Computed values

r²SCAN predicts that CaTiO3 (space group R-3c) has a me* (∥ ab) of 0.89 m_e and an electron effective mass me* along the c direction of 0.81 m_e.
r2SCAN+rVV10 predicts that C22H18O8Zn (space group C2) has a H–O nearest-neighbor distance of 0.98 Å, a H–C nearest-neighbor distance of 1.08 Å, a C–O nearest-neighbor distance of 1.25 Å, a minimum C–C interatomic distance of 1.37 Å and a Zn–O nearest-neighbor distance of 1.98 Å.
r2SCAN with HSE06 band edges gives an O-site vacancy in Al2HfO5 (space group Cmcm, #63) (8f site at (0, 0.31, 0.56), most favorable growth conditions for the defect) (remark: further charges may be stable) a formation energy in the +2 charge state with the Fermi level at the valence band maximum of -8.41 eV, a formation energy in the +1 charge state with the Fermi level at the valence band maximum of -3.13 eV and a formation energy in the 0 charge state with the Fermi level at the valence band maximum of 1.82 eV.
r²SCAN gives Ge2Pd3Sr (space group Imma, #74) a mean imaginary part of the interband dielectric function from 800 to 2500 nm of 30.
r2SCAN+rVV10 predicts that TiN(100) deposited on InAs(100) (remark: this method failed a lab check: work of separation) has a separation work of 1.02 J m-2.
HSE06 gives the (001) CdGe2P4Zn surface (space group I-4, #82) (half a layer of P termination above ZnGe, from the bulk band edges) a conduction band minimum below the vacuum level of 4.0 eV.
r²SCAN predicts that Al7Au4Y3 (space group C2/m, #12) has a B0 of 107 GPa.
r2SCAN+rVV10 predicts that BrCu2HgI3 (space group Cm, #8) has a Bader partial charge averaged over Cu sites of 0.43 e, a Bader partial charge averaged over Hg sites of 0.46 e, a Bader partial charge averaged over I sites of -0.27 e and a Bader partial charge averaged over Br sites of -0.49 e.
MGGAC predicts that FeHgO (space group C2/m) has a total magnetic moment per atom of 1.2 μB/atom.
r²SCAN predicts that MnNi2S4 (space group Imma, #74) has a plasma frequency of 2.59 eV, a root mean square (RMS) electron velocity on the Fermi surface of 3.24 ×10⁵ m/s, an interconnect figure of merit ρλ of 26.9 ×10⁻¹⁶ Ω m², an ωp,min of 2.48 eV, a ħω_p (max) of 2.68 eV and a best-axis ρλ of 24.0 ×10⁻¹⁶ Ω m².
r²SCAN predicts that Al6Fe6Zr (space group Immm, #71) (remark: metallic, and in good metals electrons carry most of the heat) has a Pugh's ductility index (B/G) of 1.30, a longitudinal speed of sound of 6.83 km s⁻¹, a shear wave velocity of 4.20 km s⁻¹, a mean acoustic wave velocity of 4.64 km s⁻¹, a characteristic Debye temperature Θ of 577 K and a lower limit of lattice thermal conductivity of 1.5 W m⁻¹ K⁻¹.
r2SCAN+rVV10 predicts that Sn2AsTe4 (space group C2/m) has an equilibrium crystal shape (ECS) elongation of 1.1, a degree of flatness of the equilibrium particle shape of 1.356, an area fraction of the dominant facet family in the Wulff shape of 24 %, a ⟨γ⟩_Wulff of 0.26 J m-2, an energy of formation of a 5 nm nanocrystal of -0.032 eV atom⁻¹ and a degree of sphericity of the equilibrium crystal habit of 0.91.
EAM (force field) predicts that Cu5NiPt2 (space group I4/mmm, #139) has a speed of sound (shear waves, polycrystal) of 2.029 km s⁻¹ and a θD^el of 299.0 K.
r2SCAN+U predicts that ZnNiMnF6 (space group P-31c) has an absolute value of the nuclear quadrupole coupling constant of nickel of 0.275 MHz, a highest nuclear quadrupole resonance frequency of nickel of 0.138 MHz, a principal component of the electric field gradient at the manganese site of 0.183 ×10²¹ V/m², a Mn quadrupolar asymmetry parameter ηQ of 0.00, an absolute value of the nuclear quadrupole coupling constant of manganese of 1.46 MHz and a highest nuclear quadrupole resonance frequency of manganese of 0.439 MHz.
r²SCAN predicts that CaGaMg (space group Pmmn, #59) has a principal component of the electric field gradient at the calcium site of 0.23 ×10²¹ V/m², a Ca quadrupolar asymmetry parameter ηQ of 0.02, an absolute value of the nuclear quadrupole coupling constant of calcium of 0.227 MHz, a highest nuclear quadrupole resonance frequency of calcium of 0.049 MHz, a principal component of the electric field gradient at the magnesium site of 0.70 ×10²¹ V/m² and a Mg quadrupolar asymmetry parameter ηQ of 0.77.
SG4 gives Ga5In2P5Sb2 (space group R3m, #160) a calculated band gap of 0.0 eV.
r2SCAN+U predicts that NiO11P4 (space group P21/c, #14) has a C11 of 77.9 GPa, a C12 of 2.5 GPa, a C13 of 24.0 GPa, a C22 of 77.6 GPa, a C23 of 21.1 GPa and a C33 of 97.4 GPa.
r²SCAN predicts that BaScZn4 (space group P6/mmm, #191) has a minimum Zn–Zn interatomic distance of 2.56 Å, a Sc–Zn nearest-neighbor distance of 2.90 Å and a Ba–Zn nearest-neighbor distance of 3.62 Å.
MACE-MPA-0 (machine-learned potential) predicts that MoNbW4 (space group C2/m, #12) (uniaxial strain ∥ [010]: +1.5%) (remark: without LO-TO splitting) has a highest Γ-point phonon frequency of 257 cm⁻¹.
r²SCAN gives InRh6U (space group P4/mmm, #123) a number of 6d electrons per uranium atom in filled states of 3.2, an occupied U 6d band center relative to the Fermi level of -3.58 eV, a number of 5f electrons per uranium atom in filled states of 2.8, an occupied U 5f band center relative to the Fermi level of -1.99 eV, a number of 4d electrons per rhodium atom in filled states of 8.2 and an occupied Rh 4d band center relative to the Fermi level of -2.75 eV.
HSE06 predicts that AgCl6CsIr (space group P312, #149) has a max abs(m) in Ir atomic spheres of 0.56 μ_B.
r²SCAN gives AgSi2Sr3 (space group Pnma, #62) a product of resistivity and electron mean free path along the least favourable axis of 109 ×10⁻¹⁶ Ω m².
r²SCAN gives the 119Sn Mössbauer parameters of AlLa2Sn (space group Amm2, #38) an isomer shift (IS) at the Sn site relative to CaSnO3 or SnO2 of 1.82 mm/s, a Sn Mössbauer ΔEQ of 0.66 mm/s, a principal component of the electric field gradient at the tin site of -7.35 ×10²¹ V/m² and a Sn quadrupolar asymmetry parameter ηQ of 0.73.
r²SCAN gives Ce2EuS8Si2 (space group Cc, #9) a ⟨V_Bader⟩(Ce) of 20.9 Å3, a ⟨V_Bader⟩(Eu) of 21.1 Å3, a ⟨V_Bader⟩(Si) of 5.4 Å3 and a ⟨V_Bader⟩(S) of 30.5 Å3.